First-principles data

SnGa₂Mg (P4/mmm)
functional: r2SCAN meta-GGA
states at the Fermi level per eV per atom of its element (Ga 4s): 0.13
states at the Fermi level per eV per atom of its element (Ga 4p): 0.31
states at the Fermi level per eV per atom of its element (Sn 5s): 0.082
states at the Fermi level per eV per atom of its element (Sn 5p): 0.38

SnInTe (R3̄m)
functional: rVV10
lowest optical phonon at the zone centre (negative if imaginary): 27.09 cm⁻¹

MgSrGe₂ (Pnma)
functional: r2SCAN meta-GGA
interband ε2 (3 eV): 19
interband ε2 (5 eV): 6.9

VCaSi₂O₆ (C2/c)
functional: r2SCAN+U+rVV10
calculated band gap: 2.44 eV

a-Ge₃₄Te₃₄Se₃₂
functional: r2SCAN with HSE06's shift
remark: a learned potential made the glass
refractive index at 1550 nm: 3.383

Ag₅Si₂S₇ (Cc)
functional: r2SCAN meta-GGA
shear modulus: 10.1 GPa
Young's modulus: 28.6 GPa
Poisson ratio: 0.41
density: 4.54 g/cm³
hydrostatic bulk modulus: 50.1 GPa
universal anisotropy index: 0.96

Zn₂V₂C (R3̄m)
functional: r2SCAN meta-GGA
volume: 12.4 Å³/atom

Nb₂Mg₃O₈ (Cmce), magnesium vacancy (VMg), site 8e at 0.25 0.13 0.25
functional: r2SCAN with HSE06 band edges
unpaired electrons (charge +3): 1
unpaired electrons (charge +2): 0.00
unpaired electrons (charge +1): 1
unpaired electrons (charge 0): 0.00
unpaired electrons (charge -1): 1
unpaired electrons (charge -2): 0.00

LaYMg (Cmcm)
functional: r2SCAN meta-GGA
plasma frequency: 2.65 eV
rms Fermi velocity: 3.10 ×10⁵ m/s
lowest plasma frequency: 1.88 eV
highest plasma frequency: 3.18 eV

MgCu₂SiTeSe₃ (Cm), copper vacancy (VCu)
functional: HSE06 hybrid DFT
transition level above valence band (0/-1): 0.08 eV
transition level below conduction band (0/-1): 1.70 eV

ScNiIrGa (I-4m2)
functional: r2SCAN meta-GGA
calculated band gap: 0.00 eV

rock-salt AlP (Fm-3m)
functional: PET-OMat-S (machine-learned potential)
volume: 16.2 Å³/atom